* Mn1 Mo1 Nb1 W1 (Imm2): SevenNet-0 (machine-learned potential) cell volume (Z = 2) 123.2 Å³